DFT-r2SCAN run on MgIr4B4 (magnesium iridium boride) in #137 finished: small-sphere absorption in water over the 400–700 nm range = 11 μm²/μm³, small-sphere absorption in water over the 700–1350 nm range = 6.1 μm²/μm³
DFT-r2SCAN run on LaPtCu4 in P-6m2 (remark: metallic, and in good metals electrons carry most of the heat) finished: electronic contribution to the thermal conductivity at 300 K (Wiedemann–Franz law) = 37 W m⁻¹ K⁻¹, B/G = 3.13, longitudinal sound velocity = 4.22 km s⁻¹, speed of sound (transverse waves) = 2.00 km s⁻¹, Debye sound velocity v_D = 2.25 km s⁻¹, T_Debye = 264 K, minimum lattice thermal conductivity = 0.71 W m⁻¹ K⁻¹
DD-RSH-CAM run on MgHgO2 (magnesium mercury oxide) in #166, Hg on the Mg site (HgMg) finished: (+/2+) double donor level above the valence band = 0.87 eV, (+/2+) double donor level below the conduction band = 3.44 eV, (0/+) donor level above the valence band = 1.36 eV, (0/+) donor level below the conduction band = 2.94 eV
r2SCAN+rVV10 run on Ba2HfNbO6 (barium hafnium niobium oxide) in #225, (110) slab finished: surface energy γ = 1.72 J/m^2
DFT-r2SCAN run on Fe2Ir intermetallic in #63 finished: interband contribution to ε_2 at 3 eV = 20, interband contribution to ε_2 at 5 eV = 9.0
DFT-r2SCAN run on Ag3Au intermetallic in #139 finished: elastic tensor component C11 = 137 GPa, elastic tensor component C12 = 103 GPa, elastic tensor component C13 = 103 GPa, elastic tensor component C33 = 137 GPa, elastic tensor component C44 = 44.0 GPa, elastic tensor component C66 = 43.0 GPa
DFT-r2SCAN run on Pu2RuPb intermetallic in #123 finished: DOS at the Fermi level (SOC included) = 1.08 per eV per atom
DFT-r2SCAN run on Sr2Pt3InSn4 intermetallic in #115 finished: volume per atom = 24.1 Å³ per atom